First-principles data

VSb2 (vanadium diantimonide) (space group No. 140), same cell size and shape as FeSb2 / PBEsol+DMFT / coefficient of the T-linear term in the electronic heat capacity: 11.325 mJ/(mol K²)
Ta2RuCo3Ni2 intermetallic (space group No. 65) / PBEsol+DMFT / coefficient of the T-linear term in the electronic heat capacity: 39.072 mJ/(mol K²)
Rh2Ga2Ge (space group P-3m1) / PBEsol+DMFT / coefficient of the T-linear term in the electronic heat capacity: 6.090 mJ/(mol K²)
Rh3PtAl4 intermetallic (space group No. 47), under 1.5 GPa pressure / PBEsol+DMFT / coefficient of the T-linear term in the electronic heat capacity: 4.816 mJ/(mol K²)
Co2Ni (space group I41/amd) / PBEsol+DMFT / coefficient of the T-linear term in the electronic heat capacity: 66.54 mJ/(mol K²)
LuNiO3 (lutetium nickelate) (space group No. 62), shear strain of +4.5% between the [010] and [100] directions / PBEsol+DMFT / coefficient of the T-linear term in the electronic heat capacity: 13.635 mJ/(mol K²)
CoIr3 intermetallic (space group No. 221) / PBEsol+DMFT / coefficient of the T-linear term in the electronic heat capacity: 17.528 mJ/(mol K²)
YNb2Al4 intermetallic (space group No. 139) / PBEsol+DMFT / coefficient of the T-linear term in the electronic heat capacity: 8.596 mJ/(mol K²)
SrVNiAs2 (strontium vanadium nickel arsenide) (space group No. 119) / PBEsol+DMFT / coefficient of the T-linear term in the electronic heat capacity: 35.005 mJ/(mol K²)
CoAu2Ga2 (space group P3m1) / PBEsol+DMFT / coefficient of the T-linear term in the electronic heat capacity: 13.160 mJ/(mol K²)
Ni8In intermetallic (space group No. 139), (100) face, t_film = 7.6 Å / PBEsol+DMFT / coefficient of the T-linear term in the electronic heat capacity: 185.58 mJ/(mol K²)
AgCo3CuAl3 intermetallic (space group No. 99) / PBEsol+DMFT / coefficient of the T-linear term in the electronic heat capacity: 99.20 mJ/(mol K²)
NbNiGe (niobium nickel germanide) (space group No. 62) / PBEsol+DMFT / coefficient of the T-linear term in the electronic heat capacity: 4.800 mJ/(mol K²)
Zr5Mn4Ru intermetallic (space group No. 123) / PBEsol+DMFT / coefficient of the T-linear term in the electronic heat capacity: 39.68 mJ/(mol K²)
ScRh2Si (scandium rhodium silicide) (space group No. 139) / PBEsol+DMFT / coefficient of the T-linear term in the electronic heat capacity: 2.756 mJ/(mol K²)
Ti6Co7 (space group R-3m), (10-11) surface, 4.0 Å film / PBEsol+DMFT / coefficient of the T-linear term in the electronic heat capacity: 112.10 mJ/(mol K²)